Compound & Space group & Case & Functional & Surface ionization energy [eV] \\
\hline
(100)-oriented O$_{7}$Sn$_{2}$Sr$_{3}$ surface & No. 63 & outermost layer O, subsurface Sr, from the bulk band edges & r2SCAN & 4.66 \\